Q: What does SOGGA give for TaNbGe3As [Cm]?
A: The unit cell volume (12 atoms) is 205.0 Å³.

Task: estimate the r2SCAN+rVV10 result for Ga$_{3}$Sb$_{2}$As [Cmc2$_{1}$].
Answer: unit cell volume (24 atoms) 633.4 Å³ and volume per atom 26.39 Å³

Q: What does DFT-PBE give for rhombohedral NaAsF6 [R-3] (remark: doubtful)?
A: The unit cell volume (hexagonal axes) is 334.7 Å³, the number of formula units Z is 3 and the volume per atom is 13.95 Å³.

Q: What does DFT (r2SCAN) give for VTiSi$_{2}$ [Immm]?
A: The unit cell volume is 108.7 Å³ and the number of atoms in the cell is 8.

Task: estimate the rVV10 result for C9H7N3OTe [P-1].
Answer: unit cell volume 463.5 Å³, number of formula units Z 2 and volume per atom 11.04 Å³

Q: What does DFT (r2SCAN) give for Sn$_{2}$Ti$_{4}$N [I4/mmm]?
A: The unit cell volume is 237.9 Å³ and the number of atoms in the cell is 14.

Q: What does SevenNet-0 (machine-learned potential) give for GaInO$_{3}$ [Cm]?
A: The unit cell volume is 254.9 Å³ and the number of formula units Z is 4.

Task: estimate the SevenNet-0 (machine-learned potential) result for IrFeTi$_{2}$ [Fm-3m].
Answer: unit cell volume 227.3 Å³ and number of formula units Z 4

Q: What does DFT (r2SCAN) give for ThCu3 [P63/mmc]?
A: The unit cell volume (8 atoms) is 142.8 Å³.

Q: What does DFT (r2SCAN) give for Ni$_{5}$SrAs$_{3}$ [Cmcm]?
A: The unit cell volume is 536.8 Å³ and the number of formula units Z is 4.

Task: estimate the EAM (force field) result for AgZr [Pm-3m].
Answer: unit cell volume (2 atoms) 40.41 Å³ and volume per atom 20.21 Å³

Q: What does DFT (r2SCAN) give for ZnCdMg$_{2}$Se$_{4}$ [I-42m]?
A: The unit cell volume is 415.0 Å³ and the number of formula units Z is 2.

Q: What does DFT (r2SCAN) give for In$_{2}$Pt$_{6}$BP [I4mm]?
A: The unit cell volume is 342.6 Å³ and the number of atoms in the cell is 20.

Q: What does r2SCAN+rVV10 give for lithium iodide (LiI) [P6$_{3}$/mmc]?
A: The unit cell volume (4 atoms) is 105.6 Å³ and the volume per atom is 26.41 Å³.

Q: What does DFT (r2SCAN) give for strontium plumbate (SrPbO$_{3}$) [R3c]?
A: The unit cell volume (hexagonal axes) is 447.6 Å³ and the number of formula units Z is 6.

Q: What does DFT (r2SCAN) give for Cs$_{3}$U$_{2}$O$_{10}$P [C2/c]?
A: The unit cell volume is 1267 Å³ and the number of atoms in the cell is 64.

Task: estimate the HSE12 result for Ta6RhNi [Pm-3].
Answer: unit cell volume (Z = 1) 132.3 Å³

Q: What does r2SCANh give for VAl$_{7}$InLa$_{7}$O$_{24}$ [P1]?
A: The unit cell volume is 448.0 Å³, the number of atoms in the cell is 40 and the volume per atom is 11.20 Å³.

Task: estimate the DFT (r2SCAN) result for ScAg$_{3}$Cl$_{6}$ [R-3].
Answer: unit cell volume (hexagonal axes, 30 atoms) 708.9 Å³ and volume per atom 23.63 Å³

Q: What does DFT (r2SCAN) give for monoclinic BaCaO4 [No. 12]?
A: The unit cell volume is 171.6 Å³, the number of formula units Z is 2 and the volume per atom is 14.30 Å³.

Q: What does hybrid DFT (HSE06) give for AlIn$_{3}$Sb$_{4}$ [R3m]?
A: The unit cell volume (hexagonal axes) is 805.8 Å³ and the number of formula units Z is 3.

Q: What does DFT (r2SCAN) give for Al$_{16}$Ni$_{3}$Y$_{4}$ [P4/mmm]?
A: The unit cell volume is 401.6 Å³, the number of formula units Z is 1 and the volume per atom is 17.46 Å³.

Q: What does SevenNet-l3i5 (machine-learned potential) give for NiPtRuFe$_{3}$ [P4mm] (remark: not the ground state)?
A: The unit cell volume (6 atoms) is 76.26 Å³.

Task: estimate the DFT-PBEsol result for Fe$_{5}$B$_{2}$ [C2/c].
Answer: unit cell volume (Z = 4) 258.6 Å³ and volume per atom 9.235 Å³

Q: What does DFT-PBEsol give for Ti3MoAl2 [P-3m1]?
A: The unit cell volume (Z = 1) is 93.71 Å³.

Q: What does hybrid DFT (HSE06) give for Ge$_{3}$P$_{4}$ [P-43m]?
A: The unit cell volume (Z = 1) is 142.4 Å³.

Task: estimate the PET-OMAD-S (machine-learned potential) result for indium antimonide-I.
Answer: unit cell volume 276.8 Å³ and number of atoms in the cell 8

Task: estimate the MACE-MPA-0 (machine-learned potential) result for Ga$_{3}$PAs$_{2}$ [I-4m2].
Answer: unit cell volume (12 atoms) 272.1 Å³

Q: What does PBE+D3(BJ)-ATM give for NbAs [I41md]?
A: The unit cell volume is 137.6 Å³ and the number of formula units Z is 4.

Task: estimate the r2SCAN+rVV10 result for Rh4In3Bi [Im-3m].
Answer: unit cell volume 272.8 Å³ and number of formula units Z 2

Task: estimate the DFT (r2SCAN) result for TlCoVS3 [P21/m].
Answer: unit cell volume (12 atoms) 247.0 Å³

Task: estimate the HSE06+D3(BJ) result for Hf$_{3}$Te$_{2}$ [I4/mmm].
Answer: unit cell volume 228.5 Å³, number of formula units Z 2 and volume per atom 22.85 Å³